DFT results

- Cl2 Fe2 O4 Sr3 (I4/mmm): r²SCAN+U highest phonon frequency 639 cm-1, highest longitudinal phonon frequency at gamma 589 cm-1, mean phonon frequency 231 cm-1, Debye temperature of the mean phonon frequency 444 K, widest phonon gap 0 cm-1, zero point energy 43.0 meV/atom
- Ag1 Mg5 (R32): DFT (r2SCAN) states at the Fermi level per eV per atom of its element (Ag 4d) 0.020